Simulation summary

rhombohedral ZnPdO<sub>3</sub> (R3c, rhombohedral), (11-23) surface plane by r2SCAN+rVV10 (remark: may be polar) => surface energy 1.85 J/m2
monoclinic SbTeS<sub>4</sub> (P2/m, monoclinic) by rev-vdW-DF2 => ΔE<sub>f</sub> -0.05 eV per atom
Ti<sub>3</sub>Al<sub>0.25</sub>In<sub>0.75</sub>C (Pm-3m, cubic), randomly mixed alloy by r2SCAN => energy of mixing -2.0 meV/atom, mixing enthalpy interaction parameter -0.053 eV per shared site, mass per unit volume 5.51 g cm⁻³, (V − V<sub>Vegard</sub>)/V<sub>Vegard</sub> 0.0 %
HfSe<sub>2</sub>/Mo<sub>0.25</sub>W<sub>0.75</sub>Te<sub>2</sub> van der Waals heterostructure by HSE06 with r2SCAN's spin-orbit shift (remark: unreliable, as it has next to no gap) => theoretical band gap of Mo<sub>0.25</sub>W<sub>0.75</sub>Te<sub>2</sub> 1.22 eV, theoretical band gap of HfSe<sub>2</sub> 1.13 eV